Ba2SiS4 (P21/m) | DFT (r2SCAN) | volume of the unit cell (Z = 2): 382.7 Å³ | volume per atom: 27.34 Å³